C6H6Te6 (space group P2_1/c, no. 14) by r2SCAN+D3(BJ) → unit cell volume (Z = 2) 672.6 Å³
Mg2AgGaSeO3 (space group Cm, no. 8) by DFT (r2SCAN) → volume of the unit cell (Z = 2) 238.5 Å³